DFT results

strontium diazenide (space group C2/c) | r2SCAN meta-GGA | shortest N–N distance: 1.25 Å | nearest-neighbour Sr–N distance: 2.48 Å